Fm-3m Pt(100) grown on Fm-3m Ba2MgWO6(100) by r2SCAN+rVV10 => shortest interatomic distance across the interface 2.13 Å, interface dipole Δ 1.41 eV
monoclinic C6H18I2N2 in P21/c by r2SCAN+rVV10 => average Bader charge of C 0.10 e, average Bader charge of H 0.17 e, average Bader charge of N -1.12 e, average Bader charge of I -0.72 e